DFT results

orthorhombic CoP (cobalt monophosphide) (Pnma); rVV10; bulk modulus 175 GPa
rhombohedral La<sub>8</sub>Mg<sub>2</sub>P<sub>3</sub>S<sub>6</sub> (R-3m); r2SCAN+rVV10; bulk modulus 83 GPa
CdGa2SnAs4 (I-42m); r²SCAN; bulk modulus 63 GPa
Na3Ca2AuO6 (C2/m); r²SCAN; bulk modulus 80 GPa
hexagonal intermetallic PdAg<sub>2</sub>Zn<sub>6</sub> (P-62m); r²SCAN; bulk modulus 106 GPa
Cs2PtP2 (Cmcm); PET-OMAD-S (machine-learned potential); bulk modulus 19 GPa
orthorhombic intermetallic Cs<sub>4</sub>HgCdSn<sub>2</sub> (Pmma); r2SCAN+rVV10; bulk modulus 13 GPa
rhombohedral Al<sub>2</sub>Ti<sub>5</sub>N<sub>3</sub> (aluminum titanium nitride) (R-3m); r²SCAN; bulk modulus 182 GPa